DFT results

Co₃NiAlGe₃ (R3, no. 146); r2SCAN; elastic constant C11 320 GPa; elastic constant C12 126 GPa; elastic constant C13 115 GPa; elastic constant C33 305 GPa; elastic constant C44 87.9 GPa; elastic constant C14 0.9 GPa